Q: What does r²SCAN give for ZnSr2Ba (space group I4/mmm)?
A: The cohesion energy is 1.87 eV atom⁻¹ and the D_calc is 3.54 g/cc.

Q: What does r²SCAN give for ordered Ba0.5Sr1.5Zn (space group C2/m)?
A: The cohesion energy is 1.84 eV atom⁻¹ and the D_calc is 3.45 g/cc.

Q: What does r²SCAN+rVV10 give for NpRbI4 (space group P-1)?
A: The cohesion energy is 3.39 eV atom⁻¹, the D_calc is 4.80 g/cc and the formation energy E_f calculated with spin–orbit coupling (SOC) is -1.406 eV atom⁻¹.

Task: estimate the r²SCAN result for BaPdPu2S4 (space group Cmcm).
Answer: cohesion energy 5.04 eV atom⁻¹ and D_calc 7.37 g/cc

Task: estimate the r²SCAN+rVV10 result for ThIBr (space group P21/m).
Answer: cohesion energy 4.53 eV atom⁻¹ and D_calc 7.36 g/cc

Task: estimate the r²SCAN result for MgLa3 (space group P4/mmm).
Answer: cohesion energy 3.42 eV atom⁻¹ and D_calc 5.34 g/cc

Task: estimate the r²SCAN result for OsCrPbO6 (space group P312).
Answer: cohesion energy 5.01 eV atom⁻¹, D_calc 7.65 g/cc and formation energy E_f calculated with spin–orbit coupling (SOC) -1.476 eV atom⁻¹

Q: What does r²SCAN+rVV10 give for NpSr2K3Se6 (space group C2/m)?
A: The cohesion energy is 4.08 eV atom⁻¹ and the D_calc is 4.48 g/cc.